Simulation summary

## orthorhombic Cd₃SeS₂ [Fdd2], V_Cd, Wyckoff site 16b, x = 0.01, y = 0.08, z = 0.5
HSE06 results
remark: further charges may be stable
transition level above valence band (+2/0): 0.65 eV
transition level below conduction band (+2/0): 1.25 eV
transition level above valence band (0/-2): 0.99 eV
transition level below conduction band (0/-2): 0.91 eV

## Pt2Ga [P63/mmc]
r²SCAN results
mean interband ε2 from 800 to 2500 nm: 31

## Rb2K(CO3)2 [C2/m]
r²SCAN results
nearest neighbours (C–O): 1.28 Å
nearest neighbours (K–O): 2.66 Å
nearest neighbours (Rb–O): 2.98 Å

## orthorhombic Zr₆FeGa₅ [Immm]
PBEsol results
bulk modulus: 116 GPa